Calculated properties

- La$_{2}$MgZr [P4/mmm, No. 123]: DFT-r2SCAN real part ε$_{1}$ of the complex permittivity for 633 nm light -16, imaginary part of the dielectric function at 633 nm 21
- BaAgGa$_{2}$Si [Imm2, No. 44]: DFT-r2SCAN real part ε$_{1}$ of the complex permittivity for 633 nm light 7.9, imaginary part of the dielectric function at 633 nm 18